First-principles data

Formula, Space group, Method, Remark, Result
Sc₂Ti₂O₇, No. 227, HSEsol, -, net magnetic moment 0.00 μB per formula unit
Mn3Ru4Zn, R-3m, PBEsol, another spin order may be lower, magnetic moment 7.32 μB per formula unit
Fe₂Ni₂Al, No. 166, r²SCAN, another spin order may be lower, net moment per formula unit 6.60 μB
Mn4Rh4BiSb3, P-43m, mBEEF, another spin order may be lower, magnetic moment per formula unit 15.29 μB
Hg3Cd, P63/m, r²SCAN, -, net magnetic moment 0.00 μB per formula unit
TiVO₄, No. 20, r2SCAN+U, -, magnetic moment 1.00 μB/formula unit
Ce₄U₃O₁₂, No. 164, r2SCAN+U, the magnetic order is undecided, total magnetic moment 10.00 μB per formula unit
lacunar spinel Mo₄GaSe₈, -, PBE, another spin order may be lower, magnetic moment per formula unit 0.93 μB
spinel MnRh₂O₄, -, r²SCAN, -, net magnetic moment 0.00 μB per formula unit
SrHg₃Ti₄O₁₂, No. 146, r²SCAN, -, net moment per formula unit 0.00 μB
TiNbB₂, No. 38, r²SCAN, -, total magnetic moment 0.00 μB per formula unit
Cu2RhTiO6, Ibca, r²SCAN, -, magnetic moment per formula unit 0.00 μB
Mn₃Pd₂Ga, No. 12, r²SCAN, -, magnetic moment 0.00 μB/formula unit
NaV2F6, C2/m, r²SCAN, the magnetic order is undecided, magnetic moment 5.00 μB per formula unit
Pb₄O₃IF, No. 136, r2SCAN+rVV10, -, total spin moment per formula unit 0.00 μB
AcRh2Ga2, P4/nmm, r²SCAN, -, magnetic moment 0.00 μB per formula unit